Calculated properties

formula, symmetry, case, theory, result, experiment
Cs3LuCl6, #14, -, DFT-PBE, density 3.33 g/cc; decomposition energy ΔE_d (compound minus competing phases) 9 meV per atom; cohesion energy 3.68 eV per atom, -
ScInF6, R-3, -, DFT-r2SCAN, density 3.73 g/cc; cohesion energy 4.99 eV per atom, -
LiFeF4, Cm, -, r2SCAN+U, density 2.29 g/cc; decomposition energy ΔE_d (compound minus competing phases) 99 meV per atom, -
LaZnPO, #129, -, r2SCAN+rVV10, density 5.84 g/cc; decomposition energy ΔE_d (compound minus competing phases) -113 meV per atom; cohesion energy 5.19 eV per atom, -
Ni3PtSi2, #189, no spin, DFT-r2SCAN, density 10.12 g/cc; cohesion energy 5.40 eV per atom; DOS at the Fermi level 0.20 per eV per atom, -
RbCuF3, I4/mcm, -, DFT-r2SCAN, density 4.81 g/cc; decomposition energy ΔE_d (compound minus competing phases) -47 meV per atom; cohesion energy 3.84 eV per atom, -
Na2Pt2SnSi, #4, -, DFT-r2SCAN, density 7.07 g/cc; cohesion energy 4.04 eV per atom; DOS at the Fermi level 0.32 per eV per atom, -
Sr4NiPdAg2, P-6m2, -, DFT-r2SCAN, density 4.45 g/cc; cohesion energy 2.91 eV per atom; DOS at the Fermi level 0.701 per eV per atom, -
Na2CuP, #63, -, DFT-r2SCAN, density 3.01 g/cc; decomposition energy ΔE_d (compound minus competing phases) -41 meV per atom; cohesion energy 2.83 eV per atom, -
MgNiSi, #62, -, DFT-r2SCAN, density 4.37 g/cc; decomposition energy ΔE_d (compound minus competing phases) -34 meV per atom; cohesion energy 4.11 eV per atom; DOS at the Fermi level 0.36 per eV per atom, -
Ta3NbS2, #99, -, r2SCAN+rVV10, density 11.46 g/cc; decomposition energy ΔE_d (compound minus competing phases) 25 meV per atom; cohesion energy 7.07 eV per atom; DOS at the Fermi level 0.60 per eV per atom, -
SbSBr, #62, -, r2SCAN+rVV10, density 4.83 g/cc; decomposition energy ΔE_d (compound minus competing phases) -46 meV per atom; cohesion energy 2.97 eV per atom, "density 4.94 g/cm³ (298 K, X-ray)"
LaTiO3, #74, -, DFT-r2SCAN, density 6.31 g/cc; decomposition energy ΔE_d (compound minus competing phases) 12 meV per atom; cohesion energy 6.94 eV per atom; DOS at the Fermi level 0.36 per eV per atom, -
MnRuAl, P4mm, -, DFT-r2SCAN, density 7.42 g/cc; decomposition energy ΔE_d (compound minus competing phases) 54 meV per atom; cohesion energy 4.84 eV per atom; DOS at the Fermi level 0.39 per eV per atom, -
ZrH3, #223, -, DFT-PBEsol, density 5.63 g/cc; DOS at the Fermi level 0.23 per eV per atom, -
Ti5Se8, #164, -, DFT-PBEsol, density 5.59 g/cc; DOS at the Fermi level 0.67 per eV per atom, -
BeSnF4, C2, -, DFT-r2SCAN, density 3.85 g/cc; decomposition energy ΔE_d (compound minus competing phases) 9 meV per atom; cohesion energy 4.71 eV per atom, -
Heusler Fe2TiGe, -, -, DFT-r2SCAN, density 8.18 g/cc; cohesion energy 4.76 eV per atom, -
RbLiWO4, #159, -, DFT-r2SCAN, density 4.45 g/cc; cohesion energy 5.49 eV per atom, -
CsHfIO6, P2/c, -, r2SCAN+rVV10, density 6.24 g/cc; decomposition energy ΔE_d (compound minus competing phases) 39 meV per atom; cohesion energy 4.75 eV per atom, -
KLiF2, #123, -, DFT-PBEsol, density 2.351 g/cc; nearest-neighbor distance averaged over all atoms 2.450 Å; mean nearest-neighbour (NN) distance of lithium for a coordination number of 6 2.457 Å; mean nearest-neighbour (NN) distance of potassium for a coordination number of 6 2.457 Å, -
RbHgF2, #139, -, DFT-r2SCAN, density 6.78 g/cc; decomposition energy ΔE_d (compound minus competing phases) 148 meV per atom; cohesion energy 2.71 eV per atom, -
NaLiO, #194, -, DFT-r2SCAN, density 2.46 g/cc; decomposition energy ΔE_d (compound minus competing phases) 63 meV per atom; cohesion energy 3.44 eV per atom, -
YGaGe, #156, -, DFT-r2SCAN, density 6.08 g/cc; DOS at the Fermi level 0.127 per eV per atom, -